## C12H8O10P2W2 (P-1)
r2SCAN+rVV10 results
pressure derivative of the band gap: -84.8 meV/GPa
calculated band gap volume deformation potential: 0.90 eV
calculated direct-gap volume deformation potential a_V: 0.17 eV
bulk modulus (K): 10.6 GPa